Calculated properties

## GaN, external pressure of 12 GPa
PBEsol results
low-frequency dielectric constant: 9.6
experiment: GaN (wurtzite, P63mc) at ambient pressure: static permittivity = 9

## BaZn2(PO4)2 (P21/c)
r2SCAN results
low-frequency dielectric constant: 7.0